TlNiMnSe$_{3}$ in P2$_{1}$/m, No. 11 | r2SCAN | ΔE$_{f}$ -0.53 eV atom⁻¹
CrB-type MnB | PBEsol | maximum first-shell bond length around manganese 2.172 Å
Lu$_{5}$Sn$_{3}$O in I4/mcm, No. 140 | r2SCAN | net magnetic moment μ 0.12 Bohr magnetons per atom
Li3BN2 in P21/c, interstitial N, in the growth that favours it most | r2SCAN with HSE06 band edges | formation energy E$_{f}$ of the defect with charge +1 for a Fermi level at the top of the valence band 3.25 eV | formation energy E$_{f}$ of the defect with charge 0 for a Fermi level at the top of the valence band 3.93 eV | formation energy E$_{f}$ of the defect with charge -1 for a Fermi level at the top of the valence band 6.21 eV | formation energy E$_{f}$ of the defect with charge -2 for a Fermi level at the top of the valence band 9.16 eV | formation energy E$_{f}$ of the defect with charge -3 for a Fermi level at the top of the valence band 12.49 eV
Dy$_{3}$CuSiSe$_{7}$ in P6$_{3}$, No. 173 | r2SCAN | single-crystal elastic constant C11 114 GPa | single-crystal elastic constant C12 38.9 GPa | single-crystal elastic constant C13 48.0 GPa | single-crystal elastic constant C33 66.6 GPa | single-crystal elastic constant C44 33.3 GPa
La$_{3}$MnAl$_{3}$Sn$_{2}$ in P-62m, No. 189 | r2SCAN | orbital-resolved DOS at E$_{F}$ for La 5d (eV⁻¹ per La atom) 0.64 | orbital-resolved DOS at E$_{F}$ for La 4f (eV⁻¹ per La atom) 0.066 | orbital-resolved DOS at E$_{F}$ for Mn 3d (eV⁻¹ per Mn atom) 0.70 | orbital-resolved DOS at E$_{F}$ for Al 3p (eV⁻¹ per Al atom) 0.17 | orbital-resolved DOS at E$_{F}$ for Sn 5s (eV⁻¹ per Sn atom) 0.014 | orbital-resolved DOS at E$_{F}$ for Sn 5p (eV⁻¹ per Sn atom) 0.21
Y$_{3}$CBi in Cmmm, No. 65 | r2SCAN | unscreened free-electron (Drude) plasma energy 2.78 eV | smallest principal Drude plasma energy ħω_p 2.28 eV | lowest bulk plasmon energy 14.74 eV | total solar absorptance of an opaque surface 57 % | visible light transmittance of a 10 nm film 37 % | hyperbolic bandwidth 0.00 eV
Zr$_{5}$Ru$_{19}$P$_{12}$ in P-62m, No. 189 | r2SCAN (remark: metallic, and in good metals electrons carry most of the heat) | bulk modulus divided by modulus of rigidity 2.68 | longitudinal sound velocity v$_{L}$ 6.49 km s⁻¹ | transverse sound velocity 3.24 km s⁻¹ | average sound velocity 3.63 km s⁻¹ | Debye temperature (Θ$_{D}$) 446 K | κ$_{min}$ 1.2 W m⁻¹ K⁻¹